{"formula": "Ta2NbAu6Ga3", "sg": "Cmmm", "xc": "MACE-MPA-0 (machine-learned potential)", "remark": "doubtful: the cell and its end members may not have kept one structure", "ΔH_mix relative to NbAu2Ga (P4/mmm) and TaAu2Ga (P4/mmm) [meV per atom]": 1.511}